ZnEu2BaO5 in Pnma; r2SCAN; r.m.s. amplitude of vibration of zinc parallel to the a axis at 298 K: 0.080 Å; Zn rms displacement from equilibrium along b, ⟨u_b²⟩^(1/2), at 298 K: 0.079 Å; root mean square atomic displacement (Zn, ∥ c, 298 K): 0.068 Å; r.m.s. amplitude of vibration of oxygen parallel to the a axis at 298 K: 0.091 Å; O rms displacement from equilibrium along b, ⟨u_b²⟩^(1/2), at 298 K: 0.098 Å; root mean square atomic displacement (O, ∥ c, 298 K): 0.096 Å
Ca2SrTe3 in Immm; r2SCAN+rVV10; r.m.s. amplitude of vibration of tellurium parallel to the a axis at 298 K: 0.102 Å; Te rms displacement from equilibrium along b, ⟨u_b²⟩^(1/2), at 298 K: 0.103 Å; root mean square atomic displacement (Te, ∥ c, 298 K): 0.102 Å
V3SiC in Cmcm; r2SCAN; r.m.s. amplitude of vibration of carbon parallel to the a axis at 298 K: 0.060 Å; C rms displacement from equilibrium along b, ⟨u_b²⟩^(1/2), at 298 K: 0.062 Å; root mean square atomic displacement (C, ∥ c, 298 K): 0.061 Å
arsenopyrite-type RuSbTe; r2SCAN; r.m.s. amplitude of vibration of tellurium parallel to the a axis at 298 K: 0.062 Å; Te rms displacement from equilibrium along b, ⟨u_b²⟩^(1/2), at 298 K: 0.061 Å; root mean square atomic displacement (Te, ∥ c, 298 K): 0.061 Å